| Formula | Space group | System | Functional | Remark | Result |
|---|---|---|---|---|---|
| Na2B2Se7 | C2/c | - | hybrid DFT (HSE06) | - | theoretical minimum direct band gap 2.60 eV; theoretical band gap in the presence of spin-orbit coupling 2.47 eV |
| Pb4S2SeTe | I-4m2 | pressurized to 1.5 GPa | r2SCAN+rVV10 | - | average volume per atom 28 Å³/atom |
| AuPa(PO4)2 | C2/m | - | hybrid DFT (HSE06) | - | theoretical band gap 3.0 eV |
| NiGa2O4 | Imma | at 600 kelvin | r2SCAN+U | - | median free path of the heat carriers 85 nm; median velocity of the phonons responsible for heat conduction 4.0 km s⁻¹; median phonon scattering time for heat-carrying modes 18 ps |
| CaLa8Ir4 | C2/m | - | DFT (r2SCAN) | - | resistivity × MFP, worst axis 43.1 ×10⁻¹⁶ Ω m² |
| La3Pt4Au2 | C2/m | - | DFT (r2SCAN) | - | mean interband ε″ (800–2500 nm) 25 |
| RaRhF6 | R-3m | - | hybrid DFT (HSE06) | - | theoretical band gap 2.2 eV |
| CaAg2GaF8 | P2/m | - | DFT (r2SCAN) | - | total magnetic moment per atom 0.1 μB/atom |
| BaY2Se4 | Pnma | - | r2SCAN and r2SCAN+rVV10 | - | high-frequency relative permittivity 6.17; vibrational part of the static dielectric constant 8.05; index of refraction 2.48; Δn 0.069; reflectivity below the band gap 0.181; electronic polarizability 30.3 Å³ per formula unit |
| ErVO4 | I41/amd | - | r2SCAN0 | 4f levels left out | theoretical minimum direct band gap 5.68 eV |
| W2AlB2 | Cmmm | - | DFT (PBEsol) | - | average volume per atom 11 Å³/atom |
| a-Ge32Sb29Se10Te29 | - | - | r2SCAN+rVV10 | a learned potential made the glass | density ρ 5.63 g/cm³ |
| Ga5AlSn | P4/mmm | neutral H interstitial, 28-atom cell | DFT (r2SCAN) | - | displacement d_max of the most displaced host atom 0.225 Å |
| β-AgBiSe2 | - | (10-11)-oriented surface, terminated by a half-occupied layer of Ag over Se | DFT (r2SCAN) | - | specific surface energy 0.4 J/m2 |
| Ca5Bi3O | I4/mcm | - | r2SCAN+rVV10 | - | Re(ε) at 633 nm 8.9; imaginary part of the dielectric constant at a wavelength of 633 nm 6.0 |
| Ca2GaSbN4 | P21 | spin-unpolarized | hybrid DFT (HSE06) | - | average volume per atom 14 Å³/atom |
| Ti3Ru2Ga | P4/mmm | using the Ti3Fe2Ga cell parameters | DFT (PBEsol) | - | lowest zone-centre optic mode frequency (negative when imaginary) 124.2 cm-1 |
| Ti2FeRu | Fm-3m | 57Fe Mössbauer spectrum | DFT (r2SCAN) | - | iron isomer shift referenced to α-Fe foil -0.11 mm/s; Mössbauer quadrupole splitting of iron 0.00 mm/s |
| NaAg2PO4 | I-42m | - | r2SCAN + spin-orbit coupling | - | valence-band spin-splitting energy 0.00 meV; spin splitting of the conduction band 0.00 meV |
| fluorite-type Al2Cu | Fm-3m | - | r2SCAN+rVV10 | - | density of states within about 0.2 eV of the Fermi energy 0.269 states/eV per atom; avg. Fermi velocity v_F 11.82 10⁵ m/s |
| Sc4Pd2AgIn | R-3m | - | DFT (r2SCAN) | - | modulus of rigidity (G) 33.1 GPa; E-modulus 89.5 GPa; Poisson's ratio 0.35; density ρ 6.56 g/cm³; B 99.4 GPa; A_U 0.29 |
| BaSr4O5 | C2/m | p-type carriers | r2SCAN + spin-orbit coupling | - | Seebeck coefficient S at T = 300 K and doping concentration 1e+18 cm⁻³ 706 μV/K; Seebeck coefficient S at T = 300 K and doping concentration 1e+19 cm⁻³ 508 μV/K; Seebeck coefficient S at T = 300 K and doping concentration 1e+20 cm⁻³ 316 μV/K; Seebeck coefficient S at T = 300 K and doping concentration 1e+21 cm⁻³ 156 μV/K |
| TiTaZn2 | P4/mmm | - | DFT (r2SCAN) | metallic, and in good metals electrons carry most of the heat | ratio of bulk modulus to shear modulus 1.82; P-wave velocity V_P 5.06 km s⁻¹; transverse sound velocity 2.85 km s⁻¹; average sound velocity 3.17 km s⁻¹; θ_Debye 378 K; minimum lattice contribution to the thermal conductivity 0.96 W/(m K) |
| ScCuSi | P-62m | - | DFT (r2SCAN) | - | distance between the nearest copper and silicon atoms 2.47 Å; distance between the nearest scandium and silicon atoms 2.73 Å |
| Sr3Hg3Sb4 | I-43d | temperature: 300 | DFT (PBEsol) | - | four-phonon scattering fraction for heat-carrying phonons at 300 K (BTE, PBEsol) 10.7 %; PBEsol BTE phonon MFP at 50% thermal conductivity accumulation at 300 K 24.3 nm |
| CaPtIr2O6 | Cmmm | - | DFT (r2SCAN) | - | bulk modulus K 218 GPa |
| C12H10BiCl3N2 | P-1 | - | r2SCAN+rVV10 shifted to the HSE06 gap | - | principal refractive index at 589 nm (axis inclined 46° to c) 1.78; index of refraction at 589 nm along a principal axis tilted 44° from b 2.06; refractive index n at 28° from [100] (λ = 589 nm) 2.43 |
| CoN | F-43m | - | DFT (r2SCAN) | - | Raman shift of the strongest line 609 cm-1 |
| C4H4N6S4Zn | P212121 | - | r2SCAN+rVV10 | - | elastic modulus c11 27.9 GPa; elastic modulus c12 10.9 GPa; elastic modulus c13 13.3 GPa; elastic modulus c22 28.8 GPa; elastic modulus c23 11.2 GPa; elastic modulus c33 34.4 GPa |
| Sc5CoAg4 | P4/mmm | (110)-oriented surface, d_slab = 4.6 Å | r2SCAN+rVV10 | - | WF 3.6 eV |
| Tl2CuBrCl3 | Immm | - | hybrid DFT (HSE06) | - | theoretical band gap 0.2 eV |
| a-Hf0.58Al0.37Y0.05O1.79 | - | - | r2SCAN with HSE06's shift | a learned potential made the glass | theoretical Tauc-plot optical bandgap 5.685 eV; refractive index at 633 nm 1.960 |